First-principles data

We ran r2SCAN+rVV10 on Cm InGa3N4(010) [wurtzite (11-20)] on Pmc21 InGaN2(100) [wurtzite (11-20)] and found that its work of separation is 3.65 J/m², its shortest distance across is 1.98 Å and its interface dipole is 0.64 eV. We ran r2SCAN+SOC on p-type carriers in BaC2Ni (space group Amm2, No. 38) (remark: The undoped crystal's own electrons and holes change the coefficient by 10 μV/K or more up to 10¹⁸ per cm³ at 300 K, up to 10²⁰ at 600 K and up to 10²⁰ at 900 K, and the second set's often at heavier doping and lower temperature too. Those values, of which some even have their sign reversed, hang on the gap, and on giving electrons and holes the same relaxation time. r2SCAN usually makes a gap too narrow. HSE06 gives these bands a gap of 0.77 eV) and found that its Seebeck coefficient at 300 K (doping 1e+18 per cm³) is 538 μV/K, its Seebeck coefficient at 300 K (doping 1e+19 per cm³) is 359 μV/K, its Seebeck coefficient at 300 K (doping 1e+20 per cm³) is 180 μV/K and its Seebeck coefficient at 300 K (doping 1e+21 per cm³) is 77 μV/K. When Au2Pd4Ti (space group C2/m, No. 12) is calculated with r2SCAN, the volume is 15.6 Å³/atom. When Ge3Hf3Zr2 (space group P63/mcm, No. 193) is calculated with r2SCAN, the absorption of a small sphere in water (400 to 700 nm) is 13 μm²/μm³ and the absorption of a small sphere in water (700 to 1350 nm) is 5.1 μm²/μm³. When Al3Ni2Y (space group Cmcm, No. 63) is calculated with r2SCAN, the plasma frequency is 3.75 eV, the rms Fermi velocity is 4.51 ×10⁵ m/s, the resistivity times mean free path is 16.9 ×10⁻¹⁶ Ω m², the lowest plasma frequency is 3.17 eV, the highest plasma frequency is 4.08 eV and the resistivity times mean free path along best axis is 14.5 ×10⁻¹⁶ Ω m². When B2Co3O6 kotoite is calculated with r2SCAN+U, the bulk over shear modulus is 2.42, the longitudinal sound speed is 7.16 km/s, the transverse sound speed is 3.70 km/s, the mean sound speed is 4.14 km/s, the Debye temperature is 581 K and the minimum lattice thermal conductivity is 1.8 W/(m K). We ran HSE06 on AgCa (space group Cmcm, No. 63) (in the YAg lattice) and found that its lowest optical phonon at the zone centre (negative if imaginary) is 81.39 cm⁻¹. When BiIn2O6Sb (space group Pmn21, No. 31) is calculated with HSE12, the volume is 13.5 Å³/atom. When the (101) face of distorted infinite-layer CaFeO2 (outermost layer O, subsurface Fe) is calculated with r2SCAN+U, the tensile surface stress averaged over directions is -0.8 N/m. When pyrite-type CuS2 is calculated with r2SCAN, the states at the Fermi level per eV per atom of its element (Cu 3d) is 0.46 and the states at the Fermi level per eV per atom of its element (S 3p) is 0.45. We ran r2SCAN+rVV10 on Br6H3In (space group R-3, No. 148) and found that its energy above hull is 54 meV/atom, its cohesive energy is 2.36 eV/atom and its density is 3.86 g/cm³. We ran PET-OMAD-S (machine-learned potential) on MgHgPt3Si (space group R3m) and found that its energy of formation is -0.58 eV/atom.